Calculated properties

DFT (PBEsol) predicts that orthorhombic ordered Sb₂SSe₀.₅Te₁.₅ (#44) has a unit-cell volume of 549.5 Å³ and a number of atoms in the cell of 20.
PET-MAD-S 1.6+D3(BJ) (machine-learned potential) predicts that monoclinic ordered Hf₀.₅Ti₀.₅NCl (#11) has a unit-cell volume of 216.6 Å³ and a number of atoms in the cell of 12.
DFT (PBEsol) gives alpha-Ga2O3 (R-3c) a unit-cell volume (hexagonal axes, 30 atoms) of 292.1 Å³ and a volume per atom of 9.735 Å³.
GFN1-xTB (tight binding) gives tetragonal ordered InP₀.₅As₀.₅ (#115) a unit-cell volume (4 atoms) of 109.0 Å³.
r2SCAN+D4 predicts that trigonal PtTh₂N₂ (#164) has a unit-cell volume (Z = 1) of 97.55 Å³.
DFT (PBEsol) predicts that Al4N2PAs (I-4) has a unit-cell volume of 240.1 Å³ and a number of atoms in the cell of 16.
r2SCAN+rVV10 gives cotunnite-type calcium hydride (#62) a unit-cell volume of 140.0 Å³ and a number of formula units Z of 4.
PET-OMAD-S (machine-learned potential) gives hexagonal CsBeSb (#187) a unit-cell volume of 92.04 Å³ and a number of atoms in the cell of 3.
DFT (PBEsol) gives trigonal Ba₃Ti₂SnO₉ (#164) a unit-cell volume (15 atoms) of 194.8 Å³.
WC gives L21 TiNi₂Ga a unit-cell volume (16 atoms) of 198.0 Å³.
DFT (PBEsol) predicts that tetragonal CaH₂GeO₄ (#122) has a unit-cell volume (32 atoms) of 324.9 Å³.
PET-OMat-S (machine-learned potential) gives orthorhombic MgPd₄Zn₂Ga (#38) a unit-cell volume (Z = 6) of 716.5 Å³.
DFT (r2SCAN) gives rhombohedral CsHg (#166) a unit-cell volume (hexagonal axes, 12 atoms) of 710.3 Å³ and a volume per atom of 59.19 Å³.
DFT (PBEsol) predicts that AlCo3 (Pm-3m) has a unit-cell volume (Z = 1) of 43.86 Å³.
DFT (PBEsol) predicts that monoclinic PdHg₂Al (#6) has a unit-cell volume of 150.9 Å³ and a number of formula units Z of 2.
r2SCAN+D3(BJ) predicts that AsOF (Cc) has a unit-cell volume (Z = 4) of 194.4 Å³ and a volume per atom of 16.20 Å³.
SevenNet-l3i5 (machine-learned potential) gives Fe2Co3Ge (P-3m1) a unit-cell volume of 69.39 Å³ and a number of atoms in the cell of 6.
DFT (r2SCAN) predicts that rhombohedral Cs₂AlPu₃O₁₂ (#166) has a unit-cell volume (hexagonal axes, 54 atoms) of 900.7 Å³.
vdW-DF-C09 predicts that monoclinic ScNbP₂Br₂ (#6) has a unit-cell volume of 136.6 Å³ and a number of formula units Z of 1.
DFT (PBEsol) predicts that Li3PO4 (I-42m) has a unit-cell volume of 154.0 Å³, a number of formula units Z of 2 and a volume per atom of 9.624 Å³.
PET-OMat-S (machine-learned potential) gives rhombohedral ScAuO₂ (#166) a unit-cell volume (hexagonal axes) of 170.3 Å³ and a number of atoms in the cell of 12.
DFT (PBE) predicts that triclinic ordered Ta₀.₅Nb₀.₅VO₄ (#2) has a unit-cell volume of 134.6 Å³ and a number of atoms in the cell of 12.
DFT (r2SCAN) gives tetragonal CaSbNO₂ (#140) a unit-cell volume (20 atoms) of 242.9 Å³ and a volume per atom of 12.15 Å³.
DFT (r2SCAN) predicts that orthorhombic PtAl₃ (#62) has a unit-cell volume of 259.8 Å³ and a number of atoms in the cell of 16.